DFT results

compound & space group & method & result \\
\hline
Ga2AuRhCa & P4/nmm & DFT-r2SCAN & electric field gradient (EFG) V_zz at calcium nuclei 0.22 ×10²¹ V/m²; electric field gradient asymmetry η at the calcium nucleus 0.00; size of the Ca NMR quadrupolar coupling C_Q 0.214 MHz; Ca NQR frequency ν_NQR (highest line) 0.046 MHz; electric field gradient (EFG) V_zz at rhodium nuclei -1.89 ×10²¹ V/m²; electric field gradient asymmetry η at the rhodium nucleus 0.00 \\
Y4SiAs2Se & I-4m2 & DFT-r2SCAN & electric field gradient (EFG) V_zz at silicon nuclei -0.68 ×10²¹ V/m²; electric field gradient asymmetry η at the silicon nucleus 0.00; electric field gradient (EFG) V_zz at selenium nuclei -0.75 ×10²¹ V/m²; electric field gradient asymmetry η at the selenium nucleus 0.00 \\
Rh5Zn2SnB2 & P4/mbm & DFT-r2SCAN & electric field gradient (EFG) V_zz at boron nuclei 0.38 ×10²¹ V/m²; electric field gradient asymmetry η at the boron nucleus 0.55; size of the B NMR quadrupolar coupling C_Q 0.373 MHz; B NQR frequency ν_NQR (highest line) 0.196 MHz \\
C14H14B2N2NiO8S4 & P-1 & r²SCAN+rVV10 & electric field gradient (EFG) V_zz at nitrogen nuclei 1.83 ×10²¹ V/m²; electric field gradient asymmetry η at the nitrogen nucleus 0.70; size of the N NMR quadrupolar coupling C_Q 0.903 MHz; N NQR frequency ν_NQR (highest line) 0.836 MHz; electric field gradient (EFG) V_zz at nickel nuclei -15.6 ×10²¹ V/m²; electric field gradient asymmetry η at the nickel nucleus 0.10 \\
ZnCoY2 & Amm2 & DFT-r2SCAN & electric field gradient (EFG) V_zz at cobalt nuclei 3.52 ×10²¹ V/m²; electric field gradient asymmetry η at the cobalt nucleus 0.57; size of the Co NMR quadrupolar coupling C_Q 35.7 MHz; Co NQR frequency ν_NQR (highest line) 7.39 MHz; electric field gradient (EFG) V_zz at zinc nuclei -5.86 ×10²¹ V/m²; electric field gradient asymmetry η at the zinc nucleus 0.78 \\
PbSb2O6 & P-31m & DFT-r2SCAN & electric field gradient (EFG) V_zz at lead nuclei -8.57 ×10²¹ V/m²; electric field gradient asymmetry η at the lead nucleus 0.00; electric field gradient (EFG) V_zz at antimony nuclei 4.41 ×10²¹ V/m²; electric field gradient asymmetry η at the antimony nucleus 0.00; size of the Sb NMR quadrupolar coupling C_Q 58.0 MHz; Sb NQR frequency ν_NQR (highest line) 17.4 MHz \\
ScTiGe4 & Amm2 & DFT-r2SCAN & electric field gradient (EFG) V_zz at scandium nuclei 1.06 ×10²¹ V/m²; electric field gradient asymmetry η at the scandium nucleus 0.47; size of the Sc NMR quadrupolar coupling C_Q 5.63 MHz; Sc NQR frequency ν_NQR (highest line) 1.18 MHz; electric field gradient (EFG) V_zz at titanium nuclei 0.91 ×10²¹ V/m²; electric field gradient asymmetry η at the titanium nucleus 0.73 \\
Rb3ErSc2S6 & C2/m & r²SCAN+rVV10 & electric field gradient (EFG) V_zz at scandium nuclei 0.54 ×10²¹ V/m²; electric field gradient asymmetry η at the scandium nucleus 0.09; size of the Sc NMR quadrupolar coupling C_Q 2.85 MHz; Sc NQR frequency ν_NQR (highest line) 0.611 MHz \\
Sr4Ba & C2/m & DFT-r2SCAN & electric field gradient (EFG) V_zz at barium nuclei 0.40 ×10²¹ V/m²; electric field gradient asymmetry η at the barium nucleus 0.17; size of the Ba NMR quadrupolar coupling C_Q 2.28 MHz; Ba NQR frequency ν_NQR (highest line) 1.14 MHz \\
GaPdNiF6 & C2/c & r²SCAN+U & electric field gradient (EFG) V_zz at nickel nuclei 1.42 ×10²¹ V/m²; electric field gradient asymmetry η at the nickel nucleus 0.15; size of the Ni NMR quadrupolar coupling C_Q 5.57 MHz; Ni NQR frequency ν_NQR (highest line) 2.79 MHz; electric field gradient (EFG) V_zz at gallium nuclei -3.94 ×10²¹ V/m²; electric field gradient asymmetry η at the gallium nucleus 0.46 \\
TaNiO4 & P2/c & r²SCAN+U & electric field gradient (EFG) V_zz at nickel nuclei -4.52 ×10²¹ V/m²; electric field gradient asymmetry η at the nickel nucleus 0.01; size of the Ni NMR quadrupolar coupling C_Q 17.7 MHz; Ni NQR frequency ν_NQR (highest line) 8.85 MHz; electric field gradient (EFG) V_zz at tantalum nuclei 15.2 ×10²¹ V/m²; electric field gradient asymmetry η at the tantalum nucleus 0.52 \\
NiAl3 & Pnma & DFT-r2SCAN & electric field gradient (EFG) V_zz at nickel nuclei -0.62 ×10²¹ V/m²; electric field gradient asymmetry η at the nickel nucleus 0.92; size of the Ni NMR quadrupolar coupling C_Q 2.43 MHz; Ni NQR frequency ν_NQR (highest line) 1.37 MHz \\